orthorhombic ordered In₀.₅Al₀.₅P₀.₂₅Sb₀.₇₅ [Pmm2]
functional: HSE06 hybrid DFT
theoretical E_gap: 1.02 eV

monoclinic AgLiMgO₂ [C2/m], lattice parameters set to KLiMgO₂ values
functional: vdW-DF-cx
theoretical E_gap: 0.00 eV

cubic Ca₂Sb₂O₇ [Fd3̄m]
functional: HSE06 hybrid DFT
theoretical E_gap: 1.44 eV
experiment: Ca2Sb2O7 (Imma): band gap = 4.02 eV

cubic RbK₂IrH₆ [Fm3̄m]
functional: HSE06 hybrid DFT
theoretical E_gap: 4.72 eV

Ti3Ru4Al [R-3m]
functional: r2SCAN meta-GGA
theoretical E_gap: 0.00 eV

tetragonal MgZrPd₂Sb₂ [I4̄2d]
functional: HSE06 hybrid DFT
theoretical E_gap: 0.51 eV

rhombohedral Cd₃AsI₃ [R3m]
functional: HSE06 hybrid DFT
theoretical E_gap: 2.16 eV

hexagonal Nb₄GaSiC₂ [P6̄m2]
functional: r2SCAN meta-GGA
theoretical E_gap: 0.00 eV